C9H6N12S4Zn4 (R3m, rhombohedral) by r2SCAN+rVV10 shifted to the HSE06 gap => refractive index at long wavelengths 1.86, electronic permittivity 3.45, refractive index at 589 nm 1.90, birefringence at long wavelengths 0.241, birefringence at 589 nm 0.262, Abbe number 29
SSeZn2 (R3m, rhombohedral) by r2SCAN => electron density of states mass 0.17 m_e, effective density of conduction states at 300 K 1.7e+18 per cm³, distance to the next conduction band 1.23 eV, hole mass 0.62 m_e, hole density of states mass 1.4 m_e, effective density of valence states at 300 K 4.4e+19 per cm³
CuLuO2 (R-3m, rhombohedral), at 600 K by r2SCAN => lattice thermal conductivity within one 100 nm grain (a) 5.0 W/(m K), lattice thermal conductivity within one 100 nm grain (b) 5.0 W/(m K), lattice thermal conductivity within one 100 nm grain (c) 5.3 W/(m K)
Lu2SbO2 (I4/mmm) by MACE-MPA-0 (machine-learned potential) => bulk modulus 95 GPa